DFT results

We ran r2SCAN with HSE06's shift on amorphous Te0.89Sn0.11 (remark: a learned potential made the glass) and found that its RI at 1550 nm is 5.413. When amorphous Se0.53Ge0.22As0.14Te0.11 is calculated with r2SCAN with HSE06's shift (remark: a learned potential made the glass), the RI at 1550 nm is 2.718.